First-principles data

r²SCAN+rVV10 predicts that lanthanum ruthenium fluoride (LaRuF₇) [P2₁/c] has a conventional cell volume of 503.6 Å³ and a number of atoms in the cell of 36.